{"formula": "Mg2ZrO4", "sg": "C2/m", "xc": "HSE06", "cell volume V [Å³]": 179.9, "number of atoms in the cell": 14}